DFT results

Within r2SCAN + spin-orbit coupling, electrons in Ag4HfTe4 (I-42m) is found to have a peak thermoelectric power factor per relaxation time at 300 K of 12 ×10¹⁰ W/(m K² s), a peak thermoelectric power factor per relaxation time at 600 K of 21 ×10¹⁰ W/(m K² s) and a peak thermoelectric power factor per relaxation time at 900 K of 26 ×10¹⁰ W/(m K² s). Y3RuCu2 (P4/mmm) was studied in DFT (r2SCAN), where its CIE 1976 lightness equals 77, its CIELAB red-green coordinate a* equals -3, its b* equals 8 and its CIE 1976 a,b chroma equals 8. Within r2SCAN+rVV10, BaSiAs2 (110) (I-42d) is found to have a surface energy of 0.6 J/m2. amorphous Si66H34 at 2.218 g/cm³ was studied in r2SCAN+rVV10 (remark: a learned potential made the glass; this method failed its lab check; its conductivities tend to be low), where its Allen-Feldman thermal conductivity at 100 K equals 0.355 W/m-K, its Allen-Feldman thermal conductivity at 150 K equals 0.453 W/m-K, its Allen-Feldman thermal conductivity at 200 K equals 0.515 W/m-K, its Allen-Feldman thermal conductivity at 250 K equals 0.555 W/m-K, its Allen-Feldman thermal conductivity at 400 K equals 0.613 W/m-K and its Allen-Feldman thermal conductivity at 500 K equals 0.629 W/m-K.